DFT results

Calculations on Ti2Se(010) [Pnnm] on a Ba2ZnN2(101) [I4/mmm] substrate with r2SCAN+rVV10 yield a shortest nearest-neighbour distance across the interface of 1.83 Å and an interfacial dipole energy of 2.99 eV.
Calculations on Cu(110) [Fm-3m] on a PtO2(100) [Pnnm] substrate, fit 2 with r2SCAN+rVV10 yield a shortest nearest-neighbour distance across the interface of 1.86 Å and an interfacial dipole energy of -2.52 eV.
With r2SCAN+rVV10, we obtain for Bi4Se3(0001) [R-3m] on a MgF2(100) [P42/mnm] substrate a shortest nearest-neighbour distance across the interface of 3.14 Å and an interfacial dipole energy of -0.28 eV.
Calculations on Pm-3m CsHgF3(100) on Ia-3 In2O3(100) with r2SCAN+rVV10 yield a shortest nearest-neighbour distance across the interface of 2.02 Å.
With r2SCAN+rVV10, we obtain for Ba2In2O5(100) [Ima2] on a Ga2O3(100) [C2/m] substrate a shortest nearest-neighbour distance across the interface of 1.85 Å.
Calculations on MoTe2(001) [P21/m] on a CsHgF3(110) [Pm-3m] substrate with r2SCAN+rVV10 yield a shortest nearest-neighbour distance across the interface of 2.96 Å and an interfacial dipole energy of -0.696 eV.
Calculations on Fm-3m Al(111) on C2/c Ta2O5(100) with r2SCAN+rVV10 yield a shortest nearest-neighbour distance across the interface of 1.88 Å and an interfacial dipole energy of -0.43 eV.
Calculations on WB2(0001) [P63/mmc] on a C(100) [Fd-3m] substrate with r2SCAN+rVV10 yield a shortest nearest-neighbour distance across the interface of 2.13 Å and an interfacial dipole energy of -0.30 eV.
Calculations on P-6m2 MoP(10-10) on R-3 BaSnF6(10-10) with r2SCAN+rVV10 yield a shortest nearest-neighbour distance across the interface of 3.08 Å and an interfacial dipole energy of -0.03 eV.
With r2SCAN+rVV10, we obtain for HfH2(112) [I4/mmm] on an Al2O3(0001) [R-3c] substrate a shortest nearest-neighbour distance across the interface of 1.87 Å and an interfacial dipole energy of 0.58 eV.
With r2SCAN+rVV10, we obtain for TiSi2(001) [Cmcm] on an InSb(110) [F-43m] substrate a shortest nearest-neighbour distance across the interface of 2.57 Å and an interfacial dipole energy of 0.37 eV.
With r2SCAN+rVV10, we obtain for LuPd(110) [Pm-3m] on an AlInAs2(112) [P-4m2] [zincblende (110)] substrate a shortest nearest-neighbour distance across the interface of 2.59 Å and an interfacial dipole energy of -0.85 eV.
Calculations on NdS(100) [Fm-3m] on an AgGaS2(101) [I-42d] substrate with r2SCAN+rVV10 yield a shortest nearest-neighbour distance across the interface of 2.85 Å and an interfacial dipole energy of -2.70 eV.
With r2SCAN+rVV10, we obtain for LaMg(100) [Pm-3m] on a GeO2(100) [P42/mnm] substrate a shortest nearest-neighbour distance across the interface of 2.03 Å and an interfacial dipole energy of -3.33 eV.
Calculations on Sr2In2O5(100) [Ima2] on a ThO2(110) [Fm-3m] substrate with r2SCAN+rVV10 yield a shortest nearest-neighbour distance across the interface of 2.09 Å.
With r2SCAN+rVV10, we obtain for YPd3(110) [Pm-3m] on a ZnAl2O4(110) [Fd-3m] substrate a shortest nearest-neighbour distance across the interface of 2.16 Å.